HSE06 + spin-orbit coupling gives an In$_{0.125}$Al$_{0.875}$As$_{0.5}$P$_{0.5}$/InAlP (In content 50%) heterostructure, (001) orientation, at the in-plane lattice constant of GaAs a conduction band offset (second layer relative to the first layer) of 0.137 eV, a valence band offset (first layer relative to the second layer) of 0.109 eV, a theoretical bandgap of the first layer of 1.953 eV and a theoretical bandgap of the second layer of 2.199 eV. HSE06 + spin-orbit coupling gives a MgS$_{0.75}$Se$_{0.0625}$Te$_{0.1875}$/Zn$_{0.125}$Mg$_{0.875}$S$_{0.9375}$Te$_{0.0625}$ heterostructure, (001) orientation, at the in-plane lattice constant of InP a conduction band offset (second layer relative to the first layer) of -0.069 eV, a valence band offset (first layer relative to the second layer) of 0.182 eV, a theoretical bandgap of the first layer of 3.287 eV and a theoretical bandgap of the second layer of 3.400 eV. HSE06 + spin-orbit coupling predicts that an InGaAs (In content 93.75%)/In$_{0.8125}$Al$_{0.1875}$As$_{0.125}$P$_{0.875}$ heterostructure, (001) orientation, at the in-plane lattice constant of AlAs$_{0.25}$Sb$_{0.75}$ has a conduction band offset (second layer relative to the first layer) of 0.644 eV, a valence band offset (first layer relative to the second layer) of 0.288 eV, a theoretical bandgap of the first layer of 0.321 eV and a theoretical bandgap of the second layer of 1.25 eV. HSE06 + spin-orbit coupling predicts that a CdTe/CdMgTe (Cd content 43.75%) heterostructure, (001) orientation, at the in-plane lattice constant of CdTe has a conduction band offset (second layer relative to the first layer) of 0.514 eV, a valence band offset (first layer relative to the second layer) of 0.359 eV, a theoretical bandgap of the first layer of 1.266 eV and a theoretical bandgap of the second layer of 2.139 eV. HSE06 + spin-orbit coupling predicts that an AlGaN (Al content 56.25%)/InAlN (In content 6.25%) heterostructure, (0001) orientation, at the in-plane lattice constant of AlN has a conduction band offset (second layer relative to the first layer) of 0.268 eV, a theoretical bandgap of the first layer of 4.539 eV and a theoretical bandgap of the second layer of 4.974 eV. HSE06 + spin-orbit coupling predicts that an Al$_{0.0625}$Ga$_{0.9375}$As$_{0.3125}$P$_{0.6875}$/AlGaP (Al content 62.5%) heterostructure, (110) orientation, at the in-plane lattice constant of GaP has a conduction band offset (second layer relative to the first layer) of -0.279 eV, a valence band offset (first layer relative to the second layer) of 0.606 eV, a theoretical bandgap of the first layer of 1.872 eV and a theoretical bandgap of the second layer of 2.199 eV. HSE06 + spin-orbit coupling predicts that an InAsP (P content 50%)/InP heterostructure, (001) orientation, at the in-plane lattice constant of InP has a conduction band offset (second layer relative to the first layer) of 0.232 eV, a valence band offset (first layer relative to the second layer) of 0.318 eV, a theoretical bandgap of the first layer of 0.834 eV and a theoretical bandgap of the second layer of 1.38 eV. HSE06 + spin-orbit coupling predicts that a GeSn (Sn content 6.25%)/Si$_{0.125}$Ge$_{0.78125}$Sn$_{0.09375}$ heterostructure, (001) orientation, at the in-plane lattice constant of Ge has a conduction band offset (second layer relative to the first layer) of 0.055 eV, a valence band offset (first layer relative to the second layer) of 0.045 eV, a theoretical bandgap of the first layer of 0.546 eV and a theoretical bandgap of the second layer of 0.646 eV. a dielectric-dependent hybrid + spin-orbit coupling predicts that PbSnO3/BaZr0.5Ge0.5O3 on PbSnO3(001) (remark: this method failed a lab check: barrier for electrons) has a conduction band offset (second layer relative to the first layer) of 2.210 eV. a dielectric-dependent hybrid + spin-orbit coupling gives a PbTiO$_3$/Ba$_{0.5}$Pb$_{0.5}$TiO$_3$ heterostructure, (001) orientation, at the in-plane lattice constant of Ba$_{0.5}$Pb$_{0.5}$TiO$_3$ (remark: this method failed a lab check: barrier for electrons) a conduction band offset (second layer relative to the first layer) of -0.0347 eV. a dielectric-dependent hybrid + spin-orbit coupling predicts that an YGa$_{0.75}$Lu$_{0.25}$O$_3$/La$_{0.5}$Y$_{0.5}$ScO$_3$ heterostructure, (001) orientation, at the in-plane lattice constant of SrTiO$_3$ (remark: this method failed a lab check: barrier for electrons) has a conduction band offset (second layer relative to the first layer) of 0.260 eV. HSE06 + spin-orbit coupling predicts that a HgMgS (Hg content 56.25%)/MgSSe (Se content 6.25%) heterostructure, (001) orientation, at the in-plane lattice constant of Zn$_{0.3125}$Cd$_{0.6875}$S has a conduction band offset (second layer relative to the first layer) of 1.654 eV, a valence band offset (first layer relative to the second layer) of 0.879 eV, a theoretical bandgap of the first layer of 1.777 eV and a theoretical bandgap of the second layer of 4.311 eV. HSE06 + spin-orbit coupling predicts that In0.375Al0.125Ga0.5As0.9375P0.0625/InP on InP(001) has a conduction band offset (second layer relative to the first layer) of 0.080 eV, a valence band offset (first layer relative to the second layer) of 0.426 eV, a theoretical bandgap of the first layer of 0.878 eV and a theoretical bandgap of the second layer of 1.384 eV. HSE06 + spin-orbit coupling predicts that an InGaAs (In content 50%)/Al$_{0.5}$Ga$_{0.5}$As$_{0.25}$Sb$_{0.75}$ heterostructure, (001) orientation, at the in-plane lattice constant of In$_{0.375}$Al$_{0.625}$As has a conduction band offset (second layer relative to the first layer) of 0.825 eV, a valence band offset (first layer relative to the second layer) of -0.453 eV, a theoretical bandgap of the first layer of 0.703 eV and a theoretical bandgap of the second layer of 1.08 eV. a dielectric-dependent hybrid + spin-orbit coupling gives a β-AlIn$_{0.5}$Ga$_{0.5}$O$_3$/β-Al$_{0.75}$In$_{0.25}$GaO$_3$ heterostructure, (010) orientation, at the in-plane lattice constant of β-AlIn$_{0.5}$Ga$_{0.5}$O$_3$ a conduction band offset (second layer relative to the first layer) of 0.440 eV, a theoretical bandgap of the first layer of 5.136 eV and a theoretical bandgap of the second layer of 5.467 eV. a dielectric-dependent hybrid + spin-orbit coupling predicts that a CaSnO$_3$/La$_{0.5}$Y$_{0.5}$ScO$_3$ heterostructure, (001) orientation, at the in-plane lattice constant of CaSnO$_3$ (remark: this method failed a lab check: barrier for electrons) has a conduction band offset (second layer relative to the first layer) of 2.235 eV.